Calculations on K4Cu3O2(BO3) (space group P21/m) with Slack's formula on r²SCAN+U's elastic constants yield a κ_L (Slack, 300 K) of 0.2 W/mK.